DFT results

Crystal & Symmetry & Theory & Result \\
\hline
GaPuCl5 & C2/c & r²SCAN+rVV10 shifted to the HSE06 gap & refractive index n at 589 nm for polarisation normal to (100) 0.74; real part of the refractive index for E ∥ b at 589 nm 2.09; real part of the refractive index for E ∥ c at 589 nm 2.21 \\
NpInRb2Br6 & #14 & r²SCAN+rVV10 shifted to the HSE06 gap & index of refraction at 589 nm along a principal axis tilted 23° from a 1.84; RI at 589 nm (55° from the c axis) 1.86; real part of the refractive index for E ∥ b at 589 nm 1.88 \\